{"formula": "rhombohedral Zn3GaAlSe6", "sg": "R3", "xc": "r2SCAN", "rms displacement at 298 K (Zn, c) [Å]": 0.119, "rms displacement at 298 K (Zn, perpendicular to c) [Å]": 0.115, "rms displacement at 298 K (Ga, c) [Å]": 0.102, "rms displacement at 298 K (Ga, perpendicular to c) [Å]": 0.104, "rms displacement at 298 K (Al, c) [Å]": 0.101, "rms displacement at 298 K (Al, perpendicular to c) [Å]": 0.103}
{"formula": "monoclinic Cr2O(PO4)", "sg": "C2/c", "xc": "r²SCAN+U", "rms displacement at 298 K (O, a) [Å]": 0.075, "rms displacement at 298 K (O, b) [Å]": 0.085, "rms displacement at 298 K (O, c) [Å]": 0.094}
{"formula": "orthorhombic trirubidium arsenate", "sg": "Pnma", "xc": "r2SCAN", "rms displacement at 298 K (Rb, a) [Å]": 0.142, "rms displacement at 298 K (Rb, b) [Å]": 0.138, "rms displacement at 298 K (Rb, c) [Å]": 0.142, "rms displacement at 298 K (As, a) [Å]": 0.104, "rms displacement at 298 K (As, b) [Å]": 0.099, "rms displacement at 298 K (As, c) [Å]": 0.102}
{"formula": "TlSrPS4", "sg": "Pnma", "xc": "r²SCAN+rVV10", "rms displacement at 298 K (P, a) [Å]": 0.125, "rms displacement at 298 K (P, b) [Å]": 0.108, "rms displacement at 298 K (P, c) [Å]": 0.120, "rms displacement at 298 K (S, a) [Å]": 0.146, "rms displacement at 298 K (S, b) [Å]": 0.140, "rms displacement at 298 K (S, c) [Å]": 0.138}
{"formula": "monoclinic Bi10Mo3O24", "sg": "C2", "xc": "r2SCAN", "rms displacement at 298 K (Bi, a) [Å]": 0.094, "rms displacement at 298 K (Bi, b) [Å]": 0.092, "rms displacement at 298 K (Bi, c) [Å]": 0.097, "rms displacement at 298 K (Mo, a) [Å]": 0.111, "rms displacement at 298 K (Mo, b) [Å]": 0.106, "rms displacement at 298 K (Mo, c) [Å]": 0.090}
{"formula": "ε-bismuth sesquioxide", "xc": "r2SCAN", "rms displacement at 298 K (Bi, a) [Å]": 0.115, "rms displacement at 298 K (Bi, b) [Å]": 0.101, "rms displacement at 298 K (Bi, c) [Å]": 0.097, "rms displacement at 298 K (O, a) [Å]": 0.152, "rms displacement at 298 K (O, b) [Å]": 0.102, "rms displacement at 298 K (O, c) [Å]": 0.103}
{"formula": "monoclinic BaTeF", "sg": "C2/m", "xc": "r²SCAN+rVV10", "rms displacement at 298 K (Ba, a) [Å]": 0.099, "rms displacement at 298 K (Ba, b) [Å]": 0.101, "rms displacement at 298 K (Ba, c) [Å]": 0.126, "rms displacement at 298 K (Te, a) [Å]": 0.114, "rms displacement at 298 K (Te, b) [Å]": 0.128, "rms displacement at 298 K (Te, c) [Å]": 0.122}
{"formula": "monoclinic Ba2SiSe2S2", "sg": "P21/m", "xc": "r²SCAN+rVV10", "rms displacement at 298 K (Ba, a) [Å]": 0.125, "rms displacement at 298 K (Ba, b) [Å]": 0.146, "rms displacement at 298 K (Ba, c) [Å]": 0.105, "rms displacement at 298 K (Si, a) [Å]": 0.105, "rms displacement at 298 K (Si, b) [Å]": 0.116, "rms displacement at 298 K (Si, c) [Å]": 0.097}
{"formula": "triclinic Ca(PF6)F", "sg": "P-1", "xc": "r2SCAN", "rms displacement at 298 K (F, a) [Å]": 0.130, "rms displacement at 298 K (F, b) [Å]": 0.146, "rms displacement at 298 K (F, c) [Å]": 0.140}
{"formula": "orthorhombic ZnBeTe2", "sg": "Pmn21", "xc": "r²SCAN+rVV10", "rms displacement at 298 K (Te, a) [Å]": 0.093, "rms displacement at 298 K (Te, b) [Å]": 0.092, "rms displacement at 298 K (Te, c) [Å]": 0.093}
{"formula": "GaCr(BO3)2", "sg": "R-3", "xc": "r²SCAN+U", "rms displacement at 298 K (Ga, c) [Å]": 0.059, "rms displacement at 298 K (Ga, perpendicular to c) [Å]": 0.055, "rms displacement at 298 K (Cr, c) [Å]": 0.054, "rms displacement at 298 K (Cr, perpendicular to c) [Å]": 0.050, "rms displacement at 298 K (B, c) [Å]": 0.069, "rms displacement at 298 K (B, perpendicular to c) [Å]": 0.057}
{"formula": "rhombohedral MgVO2", "sg": "R-3m", "xc": "r²SCAN+U", "rms displacement at 298 K (Mg, c) [Å]": 0.065, "rms displacement at 298 K (Mg, perpendicular to c) [Å]": 0.063, "rms displacement at 298 K (V, c) [Å]": 0.053, "rms displacement at 298 K (V, perpendicular to c) [Å]": 0.058, "rms displacement at 298 K (O, c) [Å]": 0.064, "rms displacement at 298 K (O, perpendicular to c) [Å]": 0.064}